Simulation summary

[r²SCAN+rVV10] rhombohedral InBiS2 (R-3m), (10-11)-oriented surface, outermost layer a half-occupied layer of Bi, subsurface S: average surface stress (fxx + fyy)/2 (positive in tension) = 0.8 N/m